First-principles data

According to rVV10, monoclinic SnPtS4 (space group #10) has an atomic volume of 21.3 A^3/atom.